Calculated properties

NaSn2As2 (space group R-3m)
functional: r2SCAN+rVV10
spectral position of the reflectivity minimum: 460 nm
dip reflectance: 40 %

orthorhombic SrMg2In (space group Cmcm)
functional: r2SCAN meta-GGA
spectral position of the reflectivity minimum: 440 nm
dip reflectance: 55 %

orthorhombic YMg7Ag5 (space group Imm2)
functional: r2SCAN meta-GGA
spectral position of the reflectivity minimum: 440 nm
dip reflectance: 55 %

monoclinic La3Ir2Zn4 (space group C2/m)
functional: r2SCAN meta-GGA
spectral position of the reflectivity minimum: 560 nm
dip reflectance: 48 %